First-principles data

* Li4Y3SbSe8 [R-3m]: r2SCAN field gradient Vzz (Y) 0.53 ×10²¹ V/m², field gradient's asymmetry (Y) 0.73, field gradient Vzz (Sb) -1.90 ×10²¹ V/m², field gradient's asymmetry (Sb) 0.00, quadrupole coupling size (Sb) 24.9 MHz, highest NQR line (Sb) 7.48 MHz
* La2Pt4AlGe3 [P-4m2]: r2SCAN field gradient Vzz (La) 4.27 ×10²¹ V/m², field gradient's asymmetry (La) 0.82, quadrupole coupling size (La) 21.3 MHz, highest NQR line (La) 4.23 MHz, field gradient Vzz (Al) -1.50 ×10²¹ V/m², field gradient's asymmetry (Al) 0.00
* Ca2RuN3 [Cmce]: r2SCAN field gradient Vzz (Ru) 5.44 ×10²¹ V/m², field gradient's asymmetry (Ru) 0.31, quadrupole coupling size (Ru) 60.5 MHz, highest NQR line (Ru) 17.8 MHz
* palladium(II) metaarsenate (PdAs2O6) [Pmna]: r2SCAN field gradient Vzz (As) -13.6 ×10²¹ V/m², field gradient's asymmetry (As) 0.81, quadrupole coupling size (As) 102 MHz, highest NQR line (As) 56.3 MHz
* Mg2Au4ZnAl [R-3m]: r2SCAN field gradient Vzz (Mg) 0.02 ×10²¹ V/m², field gradient Vzz (Zn) 0.23 ×10²¹ V/m², field gradient's asymmetry (Zn) 0.00, quadrupole coupling size (Zn) 0.666 MHz, highest NQR line (Zn) 0.200 MHz, field gradient Vzz (Al) -0.17 ×10²¹ V/m²
* FePd4Ag2 [R-3m]: r2SCAN field gradient Vzz (Fe) -0.76 ×10²¹ V/m², field gradient's asymmetry (Fe) 0.00, field gradient Vzz (Ag) -1.53 ×10²¹ V/m², field gradient's asymmetry (Ag) 0.00
* Sr2CaTe3 [P-3m1]: r2SCAN+rVV10 field gradient Vzz (Sr) -0.30 ×10²¹ V/m², field gradient's asymmetry (Sr) 0.00, quadrupole coupling size (Sr) 2.21 MHz, highest NQR line (Sr) 0.368 MHz, field gradient Vzz (Ca) 0.23 ×10²¹ V/m², field gradient's asymmetry (Ca) 0.00
* CdGa2SnAs4 [I-42m]: r2SCAN+rVV10 field gradient Vzz (Sn) -2.58 ×10²¹ V/m², field gradient's asymmetry (Sn) 0.00, field gradient Vzz (As) -11.5 ×10²¹ V/m², field gradient's asymmetry (As) 0.80, quadrupole coupling size (As) 86.3 MHz, highest NQR line (As) 47.6 MHz
* ScMgZrCu [P4mm]: r2SCAN field gradient Vzz (Cu) -1.83 ×10²¹ V/m², field gradient's asymmetry (Cu) 0.00, quadrupole coupling size (Cu) 9.75 MHz, highest NQR line (Cu) 4.87 MHz
* Ba2MnPt3Sb4 [P-4m2]: r2SCAN+rVV10 field gradient Vzz (Ba) 2.52 ×10²¹ V/m², field gradient's asymmetry (Ba) 0.98, quadrupole coupling size (Ba) 14.4 MHz, highest NQR line (Ba) 8.27 MHz, field gradient's asymmetry (Mn) 0.00
* RhAsSe [P213]: r2SCAN field gradient Vzz (Se) 13.8 ×10²¹ V/m², field gradient's asymmetry (Se) 0.00
* Zn3Fe2(SeO3)6 [P21/c]: r2SCAN+U field gradient Vzz (Fe) 2.67 ×10²¹ V/m², field gradient's asymmetry (Fe) 0.38